{"formula": "pseudobrookite magnesium dititanate", "case": "temperature: 300, mass of: Mg, mass: 58.9", "xc": "Boltzmann equation in r2SCAN+U, with Mg's mass set to 58.9", "κC/(κP + κC) at room temperature (phonon BTE, r2SCAN+U, mass substitution on one element) [%]": 6.86, "proportion of heat-carrying phonon scattering caused by 4-phonon interactions at room temperature (Peierls-Boltzmann equation, r2SCAN with a Hubbard U correction, one element assigned a different mass) [%]": 6.8, "mean free path Λ50 at which the normalised cumulative κ_lat reaches 0.5 (r²SCAN+U BTE, one element's mass modified, T = 300 K) [nm]": 59.7, "r²SCAN+U phonon BTE thermal conductivity in the a direction at room temperature with a modified mass for one atomic species [W/(m·K)]": 10.21, "b-axis κL at room temperature (r2SCAN+U, phonon BTE, one element's mass altered) [W/(m·K)]": 8.97, "phonon thermal conductivity in the c direction at room temperature from the BTE with r2SCAN+U force constants and an artificial mass for one element [W/(m·K)]": 9.60}